Simulation summary

We ran GGA-PBEsol on UIrAl (P-62m) (remark: other calculations of this phase find no net moment) and found that its magnetic moment is 1.56 μB per formula unit.